Computed values

formula, space group, theory, result
NaAlSSe, R3m, LDA, unit-cell volume (hexagonal axes) 292.7 Å³; number of atoms in the cell 12
orthorhombic Cu3Ni, "Cmmm, orthorhombic", r²SCAN, unit-cell volume (8 atoms) 88.96 Å³
orthorhombic SnAg2RaTe4, "C2221, orthorhombic", r2SCAN+rVV10, unit-cell volume 1112 Å³; number of atoms in the cell 32
rhombohedral Ga2Y2Sc3N7, "R3m, rhombohedral", CHGNet 0.3.0+D3(BJ) (machine-learned potential), "unit-cell volume (hexagonal axes, Z = 3) 489.5 Å³"